1. CuTa₂Te₄ (Pm): DFT (r2SCAN) electric field gradient V_zz at Cu -1.42 ×10²¹ V/m², asymmetry parameter of the electric field gradient at Cu 0.24, size of the Cu NMR quadrupolar coupling C_Q 7.57 MHz, highest pure quadrupole resonance frequency of copper 3.82 MHz
2. CuGa₂Pt (P-1): DFT (r2SCAN) electric field gradient V_zz at Cu -3.82 ×10²¹ V/m², asymmetry parameter of the electric field gradient at Cu 0.51, size of the Cu NMR quadrupolar coupling C_Q 20.3 MHz, highest pure quadrupole resonance frequency of copper 10.6 MHz
3. CoMg₁₄NiO₁₆ (P4/mmm): r2SCAN+U electric field gradient V_zz at Ni 0.33 ×10²¹ V/m², asymmetry parameter of the electric field gradient at Ni 0.00, size of the Ni NMR quadrupolar coupling C_Q 1.28 MHz, highest pure quadrupole resonance frequency of nickel 0.638 MHz, electric field gradient V_zz at Co 10.8 ×10²¹ V/m², asymmetry parameter of the electric field gradient at Co 0.11
4. NiRh₂Zn (P4/mmm): DFT (r2SCAN) electric field gradient V_zz at Ni 0.83 ×10²¹ V/m², asymmetry parameter of the electric field gradient at Ni 0.00, size of the Ni NMR quadrupolar coupling C_Q 3.27 MHz, highest pure quadrupole resonance frequency of nickel 1.63 MHz, electric field gradient V_zz at Rh -3.10 ×10²¹ V/m², asymmetry parameter of the electric field gradient at Rh 0.83
5. Sb₂SnSr₂ (P4/mbm): r2SCAN+rVV10 electric field gradient V_zz at Sr 2.70 ×10²¹ V/m², asymmetry parameter of the electric field gradient at Sr 0.18, size of the Sr NMR quadrupolar coupling C_Q 19.9 MHz, highest pure quadrupole resonance frequency of strontium 3.31 MHz, electric field gradient V_zz at Sn -23.2 ×10²¹ V/m², asymmetry parameter of the electric field gradient at Sn 0.00
6. MgFeGe4 (I4/mcm): DFT (r2SCAN) electric field gradient V_zz at Mg -2.01 ×10²¹ V/m², asymmetry parameter of the electric field gradient at Mg 0.00, size of the Mg NMR quadrupolar coupling C_Q 9.67 MHz, highest pure quadrupole resonance frequency of magnesium 2.90 MHz, electric field gradient V_zz at Fe -0.88 ×10²¹ V/m², asymmetry parameter of the electric field gradient at Fe 0.00
7. C₁₃H₂₁NO₂ (P-1): r2SCAN+rVV10 electric field gradient V_zz at N 3.11 ×10²¹ V/m², asymmetry parameter of the electric field gradient at N 0.53, size of the N NMR quadrupolar coupling C_Q 1.54 MHz, highest pure quadrupole resonance frequency of nitrogen 1.36 MHz
8. Rh₃Zn (C2/m): DFT (r2SCAN) electric field gradient V_zz at Zn 2.64 ×10²¹ V/m², asymmetry parameter of the electric field gradient at Zn 0.20, size of the Zn NMR quadrupolar coupling C_Q 7.78 MHz, highest pure quadrupole resonance frequency of zinc 2.31 MHz
9. Ga₃PdSr₂ (Pmm2): DFT (r2SCAN) electric field gradient V_zz at Pd 8.19 ×10²¹ V/m², asymmetry parameter of the electric field gradient at Pd 0.53, size of the Pd NMR quadrupolar coupling C_Q 131 MHz, highest pure quadrupole resonance frequency of palladium 37.4 MHz
10. Zr5CoZn4 (P4/mmm): DFT (r2SCAN) electric field gradient V_zz at Co -2.00 ×10²¹ V/m², asymmetry parameter of the electric field gradient at Co 0.00, size of the Co NMR quadrupolar coupling C_Q 20.3 MHz, highest pure quadrupole resonance frequency of cobalt 4.36 MHz
11. MgTiPt2 (P4/mmm): DFT (r2SCAN) electric field gradient V_zz at Mg -0.06 ×10²¹ V/m², asymmetry parameter of the electric field gradient at Mg 0.00, size of the Mg NMR quadrupolar coupling C_Q 0.273 MHz, highest pure quadrupole resonance frequency of magnesium 0.082 MHz, electric field gradient V_zz at Ti 0.10 ×10²¹ V/m², asymmetry parameter of the electric field gradient at Ti 0.00
12. Au₂Pd₅V (Pbam): DFT (r2SCAN) electric field gradient V_zz at V -1.80 ×10²¹ V/m², size of the V NMR quadrupolar coupling C_Q 2.27 MHz, highest pure quadrupole resonance frequency of vanadium 0.484 MHz
13. Th2(BO4)(PO4) (P21/c): DFT (r2SCAN) electric field gradient V_zz at B -0.172 ×10²¹ V/m², asymmetry parameter of the electric field gradient at B 0.94, size of the B NMR quadrupolar coupling C_Q 0.169 MHz, highest pure quadrupole resonance frequency of boron 0.096 MHz, electric field gradient V_zz at P -1.19 ×10²¹ V/m², asymmetry parameter of the electric field gradient at P 0.37
14. InMgS₄Ti (Imma): DFT (r2SCAN) electric field gradient V_zz at Mg 0.34 ×10²¹ V/m², asymmetry parameter of the electric field gradient at Mg 0.50, size of the Mg NMR quadrupolar coupling C_Q 1.63 MHz, highest pure quadrupole resonance frequency of magnesium 0.468 MHz, electric field gradient V_zz at In 4.11 ×10²¹ V/m², asymmetry parameter of the electric field gradient at In 0.39
15. Se₄SnZr (Cmc2₁): r2SCAN+rVV10 electric field gradient V_zz at Zr -2.29 ×10²¹ V/m², asymmetry parameter of the electric field gradient at Zr 0.61, size of the Zr NMR quadrupolar coupling C_Q 9.73 MHz, highest pure quadrupole resonance frequency of zirconium 2.75 MHz, electric field gradient V_zz at Sn -22.1 ×10²¹ V/m², asymmetry parameter of the electric field gradient at Sn 0.26
16. AgBr₄KNa₂ (Cmcm): r2SCAN+rVV10 electric field gradient V_zz at K -0.58 ×10²¹ V/m², asymmetry parameter of the electric field gradient at K 0.29, size of the K NMR quadrupolar coupling C_Q 0.847 MHz, highest pure quadrupole resonance frequency of potassium 0.429 MHz, electric field gradient V_zz at Na 0.42 ×10²¹ V/m², asymmetry parameter of the electric field gradient at Na 0.30
17. CoCuO₅RaY (P4/nmm): r2SCAN+U electric field gradient V_zz at Ra 14.9 ×10²¹ V/m², asymmetry parameter of the electric field gradient at Ra 0.00, electric field gradient V_zz at Y -1.12 ×10²¹ V/m², asymmetry parameter of the electric field gradient at Y 0.00, electric field gradient V_zz at Cu -8.04 ×10²¹ V/m², asymmetry parameter of the electric field gradient at Cu 0.00
18. YZr₃ (P-6m2): DFT (r2SCAN) electric field gradient V_zz at Y -4.17 ×10²¹ V/m², asymmetry parameter of the electric field gradient at Y 0.00
19. GeI₂ (R-3m): r2SCAN+rVV10 electric field gradient V_zz at Ge 0.36 ×10²¹ V/m², asymmetry parameter of the electric field gradient at Ge 0.00, size of the Ge NMR quadrupolar coupling C_Q 1.69 MHz, highest pure quadrupole resonance frequency of germanium 0.282 MHz, electric field gradient V_zz at I 1.43 ×10²¹ V/m², asymmetry parameter of the electric field gradient at I 0.00
20. Mg₄PtSr (Pmma): DFT (r2SCAN) electric field gradient V_zz at Sr 3.86 ×10²¹ V/m², asymmetry parameter of the electric field gradient at Sr 0.85, size of the Sr NMR quadrupolar coupling C_Q 28.5 MHz, highest pure quadrupole resonance frequency of strontium 4.46 MHz
21. Au₃Cl₂Cs₆I (C2/m): r2SCAN+rVV10 electric field gradient V_zz at I 1.63 ×10²¹ V/m², asymmetry parameter of the electric field gradient at I 0.75, size of the I NMR quadrupolar coupling C_Q 27.2 MHz, highest pure quadrupole resonance frequency of iodine 7.50 MHz, electric field gradient V_zz at Cl -0.27 ×10²¹ V/m², asymmetry parameter of the electric field gradient at Cl 0.49
22. Mg₂Pd₉Sn (P4/mmm): DFT (r2SCAN) electric field gradient V_zz at Mg 0.08 ×10²¹ V/m², asymmetry parameter of the electric field gradient at Mg 0.00, size of the Mg NMR quadrupolar coupling C_Q 0.366 MHz, highest pure quadrupole resonance frequency of magnesium 0.110 MHz, electric field gradient V_zz at Sn -1.13 ×10²¹ V/m², asymmetry parameter of the electric field gradient at Sn 0.00
23. Cd₂OS (Cmc2₁): DFT (r2SCAN) electric field gradient V_zz at O -1.09 ×10²¹ V/m², asymmetry parameter of the electric field gradient at O 0.16, size of the O NMR quadrupolar coupling C_Q 0.678 MHz, highest pure quadrupole resonance frequency of oxygen 0.202 MHz, electric field gradient V_zz at S 3.14 ×10²¹ V/m², asymmetry parameter of the electric field gradient at S 0.41
24. Al₂NbV (I4/mmm): DFT (r2SCAN) electric field gradient V_zz at Nb 3.99 ×10²¹ V/m², asymmetry parameter of the electric field gradient at Nb 0.13, size of the Nb NMR quadrupolar coupling C_Q 30.8 MHz, highest pure quadrupole resonance frequency of niobium 5.14 MHz, electric field gradient V_zz at V 3.97 ×10²¹ V/m², asymmetry parameter of the electric field gradient at V 0.01